Computed values

crystal & symmetry & functional & result \\
\hline
MgNb2O5 & Cmcm & r2SCAN meta-GGA & cell volume 451.4 Å³; number of atoms in the cell 32; volume per atom 14.11 Å³ \\
Fe6GaTl & P4/mmm & DFT (PBEsol) & cell volume (8 atoms) 101.0 Å³ \\
AlB4N5 & I-4m2 & SG4 & cell volume (20 atoms) 132.7 Å³ \\
HfZr2SnO8 & Amm2 & CHGNet 0.3.0 (machine-learned potential) & cell volume (24 atoms) 280.4 Å³ \\
rubidium iodide (RbI) & R3m & PET-MAD-S 1.6 (machine-learned potential) & cell volume (hexagonal axes, 12 atoms) 608.0 Å³ \\
C8H21O4PS & P-1 & r2SCAN+rVV10 & cell volume 578.2 Å³; number of atoms in the cell 70 \\
Ge5S2Se3 & I4/mmm & r2SCAN meta-GGA & cell volume 424.3 Å³; number of formula units Z 2 \\
Y4BiSb3 & Cmmm & DFT (PBEsol) & cell volume (Z = 2) 464.7 Å³ \\